We ran SevenNet-0 (machine-learned potential) on HfVIr₆ (Fm3̄m) and found that its cell volume is 477.8 Å³ and its number of formula units Z is 4.

We ran HSE12s on Zr₂TiCu₃ (P4/mmm) and found that its unit cell volume (Z = 1) is 100.7 Å³.

When Sr₂VN₃ (C2/c) is calculated with r2SCAN, the cell volume (Z = 8) is 769.9 Å³.

We ran PBEsol on SrZn₁₃ (Fm3̄c) and found that its conventional cell volume is 1735 Å³ and its number of atoms in the cell is 112.

When La₂In₂Ge (Cmcm) is calculated with MACE-MPA-0 (machine-learned potential), the unit cell volume is 579.8 Å³ and the number of formula units Z is 4.

We ran PBE on Si₂GeSn (P3m1) and found that its volume of the conventional unit cell is 196.1 Å³ and its number of atoms in the cell is 8.

We ran LDA on InAl₃N₃Sb (Pm) and found that its unit cell volume is 125.7 Å³ and its number of atoms in the cell is 8.

When Pt₅PdGe₂Si (Amm2) is calculated with PBE, the unit cell volume (18 atoms) is 279.6 Å³ and the volume per atom is 15.54 Å³.

We ran PET-OMat-S (machine-learned potential) on tantalum(III) nitride (P6̄2m) and found that its conventional cell volume (6 atoms) is 69.33 Å³ and its volume per atom is 11.56 Å³.

When scandium(III) bromide (Pm3̄m) is calculated with PBEsol, the unit cell volume (4 atoms) is 142.6 Å³ and the volume per atom is 35.65 Å³.

When CsCl-type iron monoaluminide is calculated with MS-B86bl, the cell volume (2 atoms) is 23.40 Å³.

We ran MACE-MPA-0 (machine-learned potential) on LiAg₇ (Fm3̄m) and found that its conventional cell volume (Z = 4) is 567.4 Å³.

When KCaBr3 (Cmcm) is calculated with r2SCAN, the cell volume V (Z = 4) is 647.3 Å³.

When GeSnO4 (Cmmm) is calculated with r2SCAN+rVV10, the cell volume V is 127.7 Å³ and the number of formula units Z is 2.

We ran PBEsol on Ru₄GeP (P4mm) and found that its unit-cell volume (Z = 1) is 83.17 Å³.

When LaOs₂Si₂ (I4/mmm) is calculated with r2SCAN, the unit-cell volume is 179.6 Å³ and the number of formula units Z is 2.

When Mo₂RhAl (P4/mmm) is calculated with PBEsol, the unit cell volume (Z = 1) is 58.26 Å³.

We ran PBE on Cr2CN (P-3m1) and found that its conventional cell volume (Z = 2) is 77.95 Å³.

We ran HSE06 on RbOsF₆ (R3̄m) and found that its conventional cell volume (hexagonal axes) is 424.0 Å³, its number of formula units Z is 3 and its volume per atom is 17.67 Å³.

We ran r2SCAN on SrHfPtAu₂ (Pmmm) and found that its conventional cell volume is 109.8 Å³ and its number of formula units Z is 1.

We ran PET-OMAD-S (machine-learned potential) on HfZr₂CN₂ (Imm2) and found that its unit-cell volume is 143.4 Å³ and its number of atoms in the cell is 12.

We ran PBEsol on Co₃RuSi₄ (R3) and found that its conventional cell volume (hexagonal axes) is 269.6 Å³, its number of formula units Z is 3 and its volume per atom is 11.24 Å³.

When Sc2AlInSe6 (Cm) is calculated with HSE06+D3 (remark: doubtful: this method may have relaxed the cell to another structure than the given one), the volume of the unit cell is 491.3 Å³ and the number of formula units Z is 2.

We ran r2SCAN on La₅Mn₂B₆ (R3̄m) and found that its volume of the unit cell (hexagonal axes, Z = 3) is 695.8 Å³.